Calculated properties

HSE06 hybrid DFT run on SrFeCmO4 (space group I4mm) finished: sizes of the largest moments within atomic spheres (Cm) = 6.41 μB, sizes of the largest moments within atomic spheres (Fe) = 3.90 μB, sizes of the largest moments within atomic spheres (O) = 0.10 μB
HSE06 hybrid DFT run on monoclinic Cs2Mn3Br8 (space group C2/m, monoclinic) finished: sizes of the largest moments within atomic spheres (Mn) = 4.56 μB
HSE06 hybrid DFT run on trigonal RbNaUBr6 (space group P-31c, trigonal) finished: sizes of the largest moments within atomic spheres (U) = 1.94 μB
HSE06 hybrid DFT run on cubic Cs2LiCeF6 (space group Fm-3m, cubic) finished: sizes of the largest moments within atomic spheres (Ce) = 0.93 μB
HSE06 hybrid DFT run on trigonal HgNi2I6 (space group P-31m, trigonal) finished: sizes of the largest moments within atomic spheres (Ni) = 1.56 μB
HSE06 hybrid DFT run on Cs3NaMn2Cl9 (space group P-3m1) finished: sizes of the largest moments within atomic spheres (Mn) = 4.20 μB
HSE06 hybrid DFT run on hexagonal CsVCl3 (space group P63/mmc, hexagonal) finished: sizes of the largest moments within atomic spheres (V) = 2.44 μB; vs measured: ordered moment 1.9 μB (CsNiCl3 type, single crystal, for V, extrapolated to 0 K)
HSE06 hybrid DFT run on Ce3O4Br (space group Cmcm) finished: sizes of the largest moments within atomic spheres (Ce) = 0.93 μB
HSE06 hybrid DFT run on triclinic Li5Fe3O2F10 (space group P1, triclinic) finished: sizes of the largest moments within atomic spheres (Fe) = 4.06 μB, sizes of the largest moments within atomic spheres (F) = 0.12 μB
HSE06 hybrid DFT run on monoclinic Cr2P4O13 (space group P21/c, monoclinic) finished: sizes of the largest moments within atomic spheres (Cr) = 2.44 μB
HSE06 hybrid DFT run on triclinic Ba2CuMgSb2F14 (space group P-1, triclinic) finished: sizes of the largest moments within atomic spheres (Cu) = 0.81 μB
HSE06 hybrid DFT run on trigonal Ag2MnF6 (space group P-3, trigonal) finished: sizes of the largest moments within atomic spheres (Mn) = 2.59 μB
HSE06 hybrid DFT run on monoclinic CuPtCl5 (space group C2/c, monoclinic) finished: sizes of the largest moments within atomic spheres (Cu) = 0.25 μB
HSE06 hybrid DFT run on CoPtF6 (space group R-3) finished: sizes of the largest moments within atomic spheres (Co) = 2.65 μB
HSE06 hybrid DFT run on cubic K4CuNi3F12 (space group Im-3m, cubic) finished: sizes of the largest moments within atomic spheres (Ni) = 1.75 μB, sizes of the largest moments within atomic spheres (Cu) = 0.83 μB
HSE06 hybrid DFT run on rhombohedral NaAg(CO3)2 (space group R-3, rhombohedral) finished: sizes of the largest moments within atomic spheres (Ag) = 0.78 μB, sizes of the largest moments within atomic spheres (O) = 0.14 μB
HSE06 hybrid DFT run on triclinic Li5Cr2V3O10 (space group P-1, triclinic) finished: sizes of the largest moments within atomic spheres (Cr) = 2.38 μB, sizes of the largest moments within atomic spheres (V) = 1.51 μB
HSE06 hybrid DFT run on monoclinic VO(SeO3) (space group P21/c, monoclinic) finished: sizes of the largest moments within atomic spheres (V) = 0.72 μB, sizes of the largest moments within atomic spheres (O) = 0.11 μB
HSE06 hybrid DFT run on tetragonal MgGaVO4 (space group P41, tetragonal) finished: sizes of the largest moments within atomic spheres (V) = 1.54 μB
HSE06 hybrid DFT run on tetragonal BaScBi (space group I4/mmm, tetragonal) finished: sizes of the largest moments within atomic spheres (Sc) = 0.50 μB
HSE06 hybrid DFT run on rhombohedral Sr3Fe2O8 (space group R-3m, rhombohedral) finished: sizes of the largest moments within atomic spheres (Fe) = 2.35 μB, sizes of the largest moments within atomic spheres (O) = 0.20 μB
HSE06 hybrid DFT run on Sr2TbCu2GaO7 (space group Ima2) (remark: 4f moments left out) finished: sizes of the largest moments within atomic spheres (Cu) = 0.68 μB
HSE06 hybrid DFT run on orthorhombic TlMn2OsO8 (space group Cmmm, orthorhombic) finished: sizes of the largest moments within atomic spheres (Mn) = 3.11 μB, sizes of the largest moments within atomic spheres (Os) = 0.72 μB, sizes of the largest moments within atomic spheres (O) = 0.13 μB
HSE06 hybrid DFT run on Sr2GaIrO6 (space group C2/m) finished: sizes of the largest moments within atomic spheres (Ir) = 0.89 μB, sizes of the largest moments within atomic spheres (O) = 0.11 μB
HSE06 hybrid DFT run on KTP-type KCr(PO4)F finished: sizes of the largest moments within atomic spheres (Cr) = 2.45 μB
HSE06 hybrid DFT run on Mg3Fe2O5 (space group P-1) finished: sizes of the largest moments within atomic spheres (Fe) = 3.44 μB
HSE06 hybrid DFT run on Rb2ReO2F4 (space group C2/m) finished: sizes of the largest moments within atomic spheres (Re) = 0.44 μB
HSE06 hybrid DFT run on cubic Ba2MnHfO6 (space group Fm-3m, cubic) finished: sizes of the largest moments within atomic spheres (Mn) = 2.67 μB
HSE06 hybrid DFT run on trigonal CsUVBr6 (space group P312, trigonal) finished: sizes of the largest moments within atomic spheres (U) = 2.78 μB, sizes of the largest moments within atomic spheres (V) = 2.60 μB
HSE06 hybrid DFT run on orthorhombic PbMn2SnO8 (space group Cmmm, orthorhombic) finished: sizes of the largest moments within atomic spheres (Mn) = 2.69 μB
HSE06 hybrid DFT run on monoclinic SrAgP2O7 (space group P21/c, monoclinic) finished: sizes of the largest moments within atomic spheres (Ag) = 0.55 μB
HSE06 hybrid DFT run on MnMoF5 (space group C2/c) finished: sizes of the largest moments within atomic spheres (Mn) = 4.17 μB, sizes of the largest moments within atomic spheres (Mo) = 1.71 μB